Computed values

## Au₅AgSb in P4/mmm, neutral missing Sb atom (v(Sb)), 28-atom supercell, referenced to the pure elements
LDA results
remark: doubtful: it includes the strain energy of another functional's geometry
formation energy: 1.9 eV

## Ca4SnSb in P4/mmm
r²SCAN results
states at Fermi level with spin-orbit coupling: 0.50 per eV per atom

## La₃ReO₈ in Cmcm, electrons in the conduction band
r²SCAN + SOC results
highest power factor over relaxation time (300 K): 8.7 ×10¹⁰ W/(m K² s)
highest power factor over relaxation time (600 K): 12 ×10¹⁰ W/(m K² s)
highest power factor over relaxation time (900 K): 13 ×10¹⁰ W/(m K² s)

## Y₃Si₄ in Cmcm
r²SCAN results
highest mode slope: 6.5 cm-1/GPa
highest mode Gruneisen parameter: 1.40
least Gruneisen parameter of modes from 50 cm-1: -0.1
bulk modulus: 79 GPa

## MgPd₅Zn₂ in I4/mmm
r²SCAN results
resistivity at 300 K (a): 6.9 μΩ cm
resistivity at 300 K (c): 8.8 μΩ cm

## Ta2Nb3 in C2/m
r²SCAN results
absorption of a small sphere in water (400 to 700 nm): 15 μm²/μm³
absorption of a small sphere in water (700 to 1350 nm): 4.2 μm²/μm³

## Na₄BaPd₃F₁₂ in Im3̄
r²SCAN + SOC results
r2SCAN gap with the coupling: 1.88 eV

## Na2CrN2 in Ibam, double counting: following, bands: r2scan, kelvin: 600
r²SCAN+DMFT at 600 K results
magnetic ions' share of the states at the poorer edge of the gap by DMFT, taken as 0 if there is no gap or a wide band sets it: 0.00 %

## LaYSi3 in Cmcm
r²SCAN results
mean Bader basin volume (La): 22.1 Å³
mean Bader basin volume (Y): 17.0 Å³
mean Bader basin volume (Si): 22.9 Å³

## Bi11Sb in Cm
r²SCAN+rVV10 results
states at Fermi level with spin-orbit coupling: 0.04 per eV per atom

## MnFeS₂ in P4̄m2, T = 300 K
r²SCAN+rVV10 results
frequency below which heat is carried in 100 nm grains (50%): 67 cm-1
frequency below which heat is carried in 100 nm grains (90%): 157 cm-1

## Ba₂BiAmO₆ in C2/m
r²SCAN shifted to the HSE06 gap results
computed onset above band gap: 0.13 eV
onset of direct absorption at 10 per μm: 1.71 eV
direct absorption at 589 nm: 49 per μm
efficiency of an ideal solar cell 0.5 μm thick by direct absorption: 26.9 %

## SrPbMnBr₆ in P3̄1c
r²SCAN+U+rVV10 results
sizes of spin moments (with spin-orbit coupling, Mn): 4.56 μB

## rhombohedral SbI₃, Sb self-interstitial (Sbᵢ)
r²SCAN+rVV10 with HSE06 band edges results
remark: further charges may be stable
transition level above valence band (+3/-1): 1.27 eV
transition level below conduction band (+3/-1): 1.34 eV

## (131̄)-oriented AgAu₂Sc₂InO₆ surface in C2/m
r²SCAN results
surface energy: 0.8 J/m²

## Cu3PS4 in Pmn21, interstitial S
HSE06 results
remark: further charges may be stable
transition level above valence band (0/-1): 1.18 eV
transition level below conduction band (0/-1): 1.07 eV

## Ac₃Bi₂Te in Immm
r²SCAN+rVV10 results
formation energy: -1.5 eV per atom

## (100)-oriented HgZn₃Se₄ surface in Pmn2₁, HgZnSe₂ termination above Se, from the bulk band edges
r²SCAN+rVV10 results
surface ionization energy: 5.7 eV

## LaSc2Rh in P4/mmm
r²SCAN results
resistivity times mean free path along worst axis: 41.1 ×10⁻¹⁶ Ω m²

## YScZr2 in Amm2
r²SCAN results
bulk modulus: 64 GPa

## W
the bands' velocities (r²SCAN, with PBEsol's spin-orbit correction) results
plasma energy in r2SCAN, with any correction for spin-orbit coupling: 6.77 eV

## Y₂AlB₂ in Cmmm
r²SCAN results
unscreened plasma energy of free electrons: 3.64 eV
least unscreened plasma energy over polarisations: 2.96 eV
lowest plasmon: 16.04 eV
sunlight absorbed by an opaque piece: 51 %
daylight through a 10 nm film: 28 %
width of hyperbolic range: 0.00 eV

## CuIr₂O₆ in P321
r²SCAN+U results
resistivity times mean free path along worst axis: 42.0 ×10⁻¹⁶ Ω m²
spin polarisation of current: -24 %

## α-Zn₂SiO₄
r²SCAN results
mean phonon frequency (Zn): 191 cm-1
mean phonon frequency (Si): 585 cm-1
mean phonon frequency (O): 501 cm-1

## (112̄0)-oriented Tl₂MnSnCl₆ surface in R3̄, t_film = 14.8 Å
BEEF-vdW results
remark: not the ground state; doubtful: it includes the strain energy of another functional's geometry
surface energy: 0.2 J/m²

## AuCu₂Li in I4̄m2, +2.4% equibiaxial strain in (110), other strain components zero
HSE06 results
density of states within about 0.2 eV of the Fermi level: 0.224 states/eV per atom
mean Fermi velocity: 11.83 10⁵ m/s

## Rh14IrZn in Amm2
r²SCAN results
states at Fermi level with spin-orbit coupling: 1.23 per eV per atom
cohesive energy with spin-orbit coupling: 5.12 eV/atom

## BaNb₃S₆ in P6̄2m
r²SCAN results
density: 4.30 g/cm³
energy above competing phases: -74 meV/atom
cohesive energy: 5.52 eV/atom
states at Fermi level: 0.37 per eV per atom

## Sr₂Cr₃As₂O₂ in I4̄m2, -1% biaxial strain parallel to (001)
PBEsol+DMFT results
largest lasting moment of a d shell in the paramagnet: 3.671 μB
largest instantaneous moment of a d shell: 3.804 μB

## Li₂FeScO₄ in Imma
r²SCAN+U results
net magnetic moment: 0.0 μB per atom

## cubic Ba2BiTaO6 in Fm-3m, holes
HSE06 + SOC results
Seebeck coefficient at 600 K (doping 1e+18 per cm³): 573 μV/K
Seebeck coefficient at 600 K (doping 1e+19 per cm³): 376 μV/K
Seebeck coefficient at 600 K (doping 1e+20 per cm³): 190 μV/K
Seebeck coefficient at 600 K (doping 1e+21 per cm³): 70 μV/K

## K₃HCl₂ in P3̄m1, uniaxial strain ε = -0.75% along [112̄0]
r²SCAN results
lowest optical phonon at the zone centre (negative if imaginary): 68.01 cm⁻¹
mean electronic relative permittivity: 2.344
long-wavelength refractive index (mean over directions): 1.531